DFT results

At the r²SCAN+rVV10 level, β-Sr₂GeN₂ shows a cell volume (Z = 8) of 743.2 Å³.
At the r2SCAN meta-GGA level, ScHfN₂ (space group No. 123) shows a cell volume (4 atoms) of 45.58 Å³ and a volume per atom of 11.40 Å³.
At the r²SCAN+D3(BJ) level, InBr₃ (space group No. 12) shows a cell volume of 501.1 Å³ and a number of atoms in the cell of 16.
At the HSE06 hybrid DFT level, LuPd (space group No. 11) shows a cell volume of 85.20 Å³ and a number of formula units Z of 2.